Simulation summary

compound	symmetry	method	result
YScS	Pmmn	r2SCAN	shortest Sc–S distance 2.55 Å; shortest Y–S distance 2.71 Å
F4 Li1 Mn1	P21/c, No. 14	r2SCAN+U	shortest Mn–F distance 1.83 Å; shortest Li–F distance 1.99 Å
Ir1 La2 Sn1	P21/m, No. 11	r2SCAN	shortest La–Ir distance 2.89 Å; shortest Ir–Sn distance 2.93 Å
Co3 Si1	Pnma, No. 62	r2SCAN	shortest Co–Si distance 2.29 Å